DFT results

When GdRuO₄ [P2₁/c, no. 14] is calculated with PBEsol (remark: not the ground state), the unit cell volume is 287.4 Å³, the number of atoms in the cell is 24 and the volume per atom is 11.97 Å³.

When Co₃Au₃InSn [Pmm2, no. 25] is calculated with LDA, the conventional cell volume (Z = 1) is 130.5 Å³.

We ran r2SCAN+rVV10 on BiGaO₂(CO₃) [C2/m, no. 12] and found that its unit-cell volume is 357.1 Å³, its number of formula units Z is 4 and its volume per atom is 11.16 Å³.

We ran HSE06 on PbFCl-type LaSeF [P4/nmm] and found that its unit-cell volume is 123.0 Å³ and its number of atoms in the cell is 6.

When LaPdGa [P-6m2, no. 187] is calculated with optB88-vdW, the cell volume V is 68.97 Å³ and the number of formula units Z is 1.

We ran r2SCAN+rVV10 on RbTmZnTe3 [Cmcm] and found that its unit cell volume (24 atoms) is 794.6 Å³.

We ran PBE on TiNb [R-3m, no. 166] and found that its cell volume (hexagonal axes) is 107.9 Å³ and its number of atoms in the cell is 6.

When Li₂Ni₂₃O₂₄ [P2/m, no. 10] is calculated with r2SCAN+U, the cell volume (Z = 1) is 444.4 Å³ and the volume per atom is 9.070 Å³.

We ran r2SCAN+U on VOF [P2/m] and found that its unit-cell volume (Z = 6) is 194.4 Å³ and its volume per atom is 10.80 Å³.

We ran MACE-MPA-0 (machine-learned potential) on Y₂Ir₆Al₃B [P-6m2, no. 187] and found that its conventional cell volume is 199.1 Å³ and its number of atoms in the cell is 12.

When Ba₂CuS₃ [P-6, no. 174] is calculated with PBE, the unit-cell volume (Z = 1) is 213.4 Å³ and the volume per atom is 35.56 Å³.

We ran PBE0 on gamma'-MoC [P63/mmc] and found that its volume of the unit cell is 81.76 Å³, its number of atoms in the cell is 8 and its volume per atom is 10.22 Å³.